Compound  Symmetry  Functional  Result
Mg₃TeS₂  Cc, no. 9  r2SCAN+rVV10  cell volume V 615.8 Å³; number of formula units Z 4
VTiCrTe₄  Cm, no. 8  r2SCAN  cell volume V (14 atoms) 354.8 Å³
W3S2Se2Te2  P3m1  r2SCAN+D3(BJ)  cell volume V 195.7 Å³; number of atoms in the cell 9
Ga₂Co₅Mn  R3̄m, no. 166  r2SCAN  cell volume V (hexagonal axes) 276.7 Å³; number of formula units Z 3
perovskite ScSmO₃  -  AM05  cell volume V 250.4 Å³; number of formula units Z 4; volume per atom 12.52 Å³
ScHf3N4  R-3m  LDA  cell volume V (hexagonal axes, 24 atoms) 265.7 Å³
TaMgI₄  R3̄m, no. 166  rVV10  cell volume V (hexagonal axes) 574.3 Å³; number of atoms in the cell 18
CaLa2GeO6  R-3  N12  cell volume V (hexagonal axes) 386.3 Å³; number of formula units Z 3; volume per atom 12.88 Å³
U₂SeS₃  R3̄m, no. 166  r2SCAN+rVV10  cell volume V (hexagonal axes) 992.2 Å³; number of formula units Z 6; volume per atom 27.56 Å³
InZn₂Pd₉  P4/mmm, no. 123  r2SCAN  cell volume V 180.1 Å³; number of atoms in the cell 12
WMoS2Se2  Pm  r2SCAN+D3(BJ)  cell volume V 230.1 Å³; number of formula units Z 2
PbGe₃Se₂Te₂  Fmm2, no. 42  r2SCAN  cell volume V 916.2 Å³; number of formula units Z 4